Calculated properties

With MACE-MPA-0 (machine-learned potential), we obtain for Ni$_{2}$RuSi$_{3}$ (P4/mmm, No. 123) a unit cell volume of 69.64 Å³ and a number of formula units Z of 1.
Calculations on Sr$_{3}$Ba (Fm$\bar{3}$m, No. 225) with PBEsol yield a cell volume V of 852.2 Å³, a number of atoms in the cell of 16 and a volume per atom of 53.26 Å³.
With MACE-MPA-0 (machine-learned potential), we obtain for In2GaAs3 (Imm2) a volume of the unit cell (Z = 2) of 332.7 Å³.
Calculations on Mo$_{3}$VB$_{4}$ (Pm, No. 6) with PBEsol yield a unit cell volume (Z = 1) of 79.06 Å³ and a volume per atom of 9.883 Å³.